Computed values

r2SCAN meta-GGA gives aragonite CaCO₃ an E(VB) − E(VB−1) of 0.00 eV.
r2SCAN+rVV10 gives C₁₇H₁₇N₃O₃ (No. 2) an E(VB) − E(VB−1) of 0.37 eV.